rhombohedral barium iridium tantalum oxide Ba4Ir3TaO12 (R-3m) by r²SCAN -> rms displacement at 298 K (O, c) 0.085 Å, rms displacement at 298 K (O, perpendicular to c) 0.086 Å
trigonal FeLa6Ge2S14 (P3) by r²SCAN -> rms displacement at 298 K (S, c) 0.096 Å, rms displacement at 298 K (S, perpendicular to c) 0.098 Å
orthorhombic yttrium manganese gallium oxide YMnGaO5 (Pbam) by r²SCAN+U -> rms displacement at 298 K (Y, a) 0.062 Å, rms displacement at 298 K (Y, b) 0.056 Å, rms displacement at 298 K (Y, c) 0.062 Å, rms displacement at 298 K (Mn, a) 0.057 Å, rms displacement at 298 K (Mn, b) 0.052 Å, rms displacement at 298 K (Mn, c) 0.049 Å
La3SbN2 (Pmmn) by r²SCAN -> rms displacement at 298 K (N, a) 0.096 Å, rms displacement at 298 K (N, b) 0.089 Å, rms displacement at 298 K (N, c) 0.105 Å
AgBi2S3Cl (P21/m) by r²SCAN -> rms displacement at 298 K (Ag, a) 0.186 Å, rms displacement at 298 K (Ag, b) 0.189 Å, rms displacement at 298 K (Ag, c) 0.184 Å, rms displacement at 298 K (Bi, a) 0.138 Å, rms displacement at 298 K (Bi, b) 0.118 Å, rms displacement at 298 K (Bi, c) 0.130 Å
orthorhombic sodium beryllium selenide Na2BeSe2 (Ibam) by r²SCAN -> rms displacement at 298 K (Se, a) 0.121 Å, rms displacement at 298 K (Se, b) 0.115 Å, rms displacement at 298 K (Se, c) 0.103 Å
monoclinic CoLa2GeO6 (P21/c) by r²SCAN+U -> rms displacement at 298 K (Ge, a) 0.056 Å, rms displacement at 298 K (Ge, b) 0.057 Å, rms displacement at 298 K (Ge, c) 0.056 Å, rms displacement at 298 K (O, a) 0.081 Å, rms displacement at 298 K (O, b) 0.086 Å, rms displacement at 298 K (O, c) 0.082 Å
monoclinic ordered Sr0.5Ca0.5O2 (C2) by r²SCAN -> rms displacement at 298 K (Sr, a) 0.080 Å, rms displacement at 298 K (Sr, b) 0.081 Å, rms displacement at 298 K (Sr, c) 0.082 Å, rms displacement at 298 K (Ca, a) 0.088 Å, rms displacement at 298 K (Ca, b) 0.083 Å, rms displacement at 298 K (Ca, c) 0.084 Å
monoclinic gallium molybdenum oxide GaMoO3 (C2/c) by r²SCAN+U -> rms displacement at 298 K (O, a) 0.092 Å, rms displacement at 298 K (O, b) 0.092 Å, rms displacement at 298 K (O, c) 0.084 Å
orthorhombic Li2B3O4F3 (P212121) by r²SCAN -> rms displacement at 298 K (O, a) 0.161 Å, rms displacement at 298 K (O, b) 0.087 Å, rms displacement at 298 K (O, c) 0.098 Å, rms displacement at 298 K (F, a) 0.138 Å, rms displacement at 298 K (F, b) 0.164 Å, rms displacement at 298 K (F, c) 0.144 Å
tetragonal Mo4GaLi2Rb3O16 (I-42d) by r²SCAN -> rms displacement at 298 K (Mo, c) 0.133 Å, rms displacement at 298 K (Mo, perpendicular to c) 0.139 Å, rms displacement at 298 K (O, c) 0.167 Å, rms displacement at 298 K (O, perpendicular to c) 0.169 Å
hexagonal strontium manganese nitride Sr6MnN5 (P63/mcm) by r²SCAN -> rms displacement at 298 K (Sr, c) 0.097 Å, rms displacement at 298 K (Sr, perpendicular to c) 0.098 Å, rms displacement at 298 K (Mn, c) 0.083 Å, rms displacement at 298 K (Mn, perpendicular to c) 0.073 Å, rms displacement at 298 K (N, c) 0.118 Å, rms displacement at 298 K (N, perpendicular to c) 0.094 Å
orthorhombic manganese scandium gallium sulfide MnScGaS4 (Pnma) by r²SCAN -> rms displacement at 298 K (Ga, a) 0.099 Å, rms displacement at 298 K (Ga, b) 0.103 Å, rms displacement at 298 K (Ga, c) 0.080 Å, rms displacement at 298 K (S, a) 0.095 Å, rms displacement at 298 K (S, b) 0.096 Å, rms displacement at 298 K (S, c) 0.090 Å
YIn2AlS6 (C2/c) by r²SCAN+rVV10 -> rms displacement at 298 K (Al, a) 0.106 Å, rms displacement at 298 K (Al, b) 0.104 Å, rms displacement at 298 K (Al, c) 0.102 Å, rms displacement at 298 K (S, a) 0.115 Å, rms displacement at 298 K (S, b) 0.113 Å, rms displacement at 298 K (S, c) 0.117 Å
tetragonal Ta-Ni-Ru-Sn compound Ta2NiRuSn2 (I-42d) by r²SCAN -> rms displacement at 298 K (Sn, c) 0.063 Å, rms displacement at 298 K (Sn, perpendicular to c) 0.063 Å
calcite-type GaBO3 (R-3c) by r²SCAN -> rms displacement at 298 K (Ga, c) 0.059 Å, rms displacement at 298 K (Ga, perpendicular to c) 0.056 Å, rms displacement at 298 K (B, c) 0.069 Å, rms displacement at 298 K (B, perpendicular to c) 0.057 Å, rms displacement at 298 K (O, c) 0.073 Å, rms displacement at 298 K (O, perpendicular to c) 0.059 Å
tetragonal silver cadmium gallium sulfide AgCd2GaS4 (I-42m) by r²SCAN -> rms displacement at 298 K (S, c) 0.118 Å, rms displacement at 298 K (S, perpendicular to c) 0.112 Å
astrakhanite-type Na2Cd(SO4)2·4H2O by r²SCAN -> rms displacement at 298 K (H, a) 0.178 Å, rms displacement at 298 K (H, b) 0.193 Å, rms displacement at 298 K (H, c) 0.176 Å, rms displacement at 298 K (S, a) 0.102 Å, rms displacement at 298 K (S, b) 0.111 Å, rms displacement at 298 K (S, c) 0.107 Å
V2S3 (P-1) by r²SCAN -> rms displacement at 298 K (V, a) 0.084 Å, rms displacement at 298 K (V, b) 0.085 Å, rms displacement at 298 K (V, c) 0.093 Å, rms displacement at 298 K (S, a) 0.080 Å, rms displacement at 298 K (S, b) 0.082 Å, rms displacement at 298 K (S, c) 0.081 Å
tetragonal lithium lanthanum titanium oxide LiLaTiO4 (P4/nmm) by r²SCAN -> rms displacement at 298 K (Li, c) 0.141 Å, rms displacement at 298 K (Li, perpendicular to c) 0.102 Å, rms displacement at 298 K (La, c) 0.070 Å, rms displacement at 298 K (La, perpendicular to c) 0.070 Å, rms displacement at 298 K (Ti, c) 0.075 Å, rms displacement at 298 K (Ti, perpendicular to c) 0.059 Å
rhombohedral barium lanthanum scandium sulfide Ba3LaScS6 (R-3c) by r²SCAN+rVV10 -> rms displacement at 298 K (Ba, c) 0.097 Å, rms displacement at 298 K (Ba, perpendicular to c) 0.095 Å, rms displacement at 298 K (La, c) 0.073 Å, rms displacement at 298 K (La, perpendicular to c) 0.092 Å, rms displacement at 298 K (Sc, c) 0.076 Å, rms displacement at 298 K (Sc, perpendicular to c) 0.089 Å
hexagonal ruthenium boride Ru7B3 (P63mc) by r²SCAN -> rms displacement at 298 K (Ru, c) 0.060 Å, rms displacement at 298 K (Ru, perpendicular to c) 0.060 Å, rms displacement at 298 K (B, c) 0.082 Å, rms displacement at 298 K (B, perpendicular to c) 0.074 Å
tetragonal Hf2Ba3O5S2 (I4/mmm) by r²SCAN -> rms displacement at 298 K (Ba, c) 0.095 Å, rms displacement at 298 K (Ba, perpendicular to c) 0.079 Å, rms displacement at 298 K (Hf, c) 0.060 Å, rms displacement at 298 K (Hf, perpendicular to c) 0.060 Å, rms displacement at 298 K (O, c) 0.092 Å, rms displacement at 298 K (O, perpendicular to c) 0.087 Å
orthorhombic ordered Ba0.5Sr0.5Al2O4 (Imm2) by r²SCAN -> rms displacement at 298 K (Al, a) 0.073 Å, rms displacement at 298 K (Al, b) 0.068 Å, rms displacement at 298 K (Al, c) 0.071 Å, rms displacement at 298 K (O, a) 0.097 Å, rms displacement at 298 K (O, b) 0.090 Å, rms displacement at 298 K (O, c) 0.093 Å
monoclinic copper gold sulfide CuAuS4 (P2/c) by r²SCAN -> rms displacement at 298 K (S, a) 0.089 Å, rms displacement at 298 K (S, b) 0.108 Å, rms displacement at 298 K (S, c) 0.087 Å
monoclinic BaNaP3O6N3H3 (C2/m) by r²SCAN -> rms displacement at 298 K (Na, a) 0.195 Å, rms displacement at 298 K (Na, b) 0.105 Å, rms displacement at 298 K (Na, c) 0.186 Å, rms displacement at 298 K (Ba, a) 0.095 Å, rms displacement at 298 K (Ba, b) 0.093 Å, rms displacement at 298 K (Ba, c) 0.090 Å
rhombohedral thulium sulfide Tm2S3 (R-3c) by r²SCAN -> rms displacement at 298 K (Tm, c) 0.089 Å, rms displacement at 298 K (Tm, perpendicular to c) 0.087 Å, rms displacement at 298 K (S, c) 0.098 Å, rms displacement at 298 K (S, perpendicular to c) 0.093 Å
olivine-type CaYGaO4 (Pnma) by r²SCAN -> rms displacement at 298 K (Ca, a) 0.086 Å, rms displacement at 298 K (Ca, b) 0.073 Å, rms displacement at 298 K (Ca, c) 0.076 Å, rms displacement at 298 K (Y, a) 0.063 Å, rms displacement at 298 K (Y, b) 0.070 Å, rms displacement at 298 K (Y, c) 0.069 Å
trigonal calcium zinc cobalt fluoride CaZnCoF6 (P-31c) by r²SCAN+U -> rms displacement at 298 K (F, c) 0.122 Å, rms displacement at 298 K (F, perpendicular to c) 0.110 Å
Tutton salt Tl2Mn(SO4)2·6H2O by r²SCAN+U+rVV10 -> rms displacement at 298 K (O, a) 0.181 Å, rms displacement at 298 K (O, b) 0.173 Å, rms displacement at 298 K (O, c) 0.176 Å
CaMnO3 (Pnma) by r²SCAN+U -> rms displacement at 298 K (Ca, a) 0.077 Å, rms displacement at 298 K (Ca, b) 0.074 Å, rms displacement at 298 K (Ca, c) 0.075 Å, rms displacement at 298 K (Mn, a) 0.051 Å, rms displacement at 298 K (Mn, b) 0.051 Å, rms displacement at 298 K (Mn, c) 0.051 Å
HgInPSe (R3m) by r²SCAN+rVV10 -> rms displacement at 298 K (Hg, c) 0.139 Å, rms displacement at 298 K (Hg, perpendicular to c) 0.208 Å, rms displacement at 298 K (In, c) 0.126 Å, rms displacement at 298 K (In, perpendicular to c) 0.115 Å, rms displacement at 298 K (P, c) 0.123 Å, rms displacement at 298 K (P, perpendicular to c) 0.107 Å